First-principles data

Hf2AsN [#160] by r2SCAN → electrons per atom (filled shells, N 2p) 4.1, band centre from the Fermi level (filled shells, N 2p) -5.82 eV